When Ag2GeTe2Se (Cmc2_1) is calculated with r2SCAN+rVV10, the cell volume (24 atoms) is 691.2 Å³. We ran GFN1-xTB (tight binding) on Ga4P3Sb (Amm2) and found that its cell volume is 382.8 Å³ and its number of formula units Z is 2. When Cr2CN (Pmmn) is calculated with GGA-PBEsol, the cell volume (8 atoms) is 63.77 Å³ and the volume per atom is 7.971 Å³. When cadmium chloride (R-3m) is calculated with GGA-PBE, the cell volume (hexagonal axes, 9 atoms) is 267.3 Å³. We ran r²SCAN on palladium silicide (R-3m) and found that its cell volume (hexagonal axes) is 266.7 Å³ and its number of atoms in the cell is 18. We ran MS0 on MgBePb2P4 (I-4) and found that its cell volume (Z = 2) is 375.3 Å³. When Li2In2SiSe6 (Cc) is calculated with r²SCAN, the cell volume (44 atoms) is 1137 Å³ and the volume per atom is 25.84 Å³. We ran r²SCAN on sodium silver beryllium chloride (NaAgBe2Cl6) (C2/c) and found that its cell volume is 863.2 Å³ and its number of atoms in the cell is 40.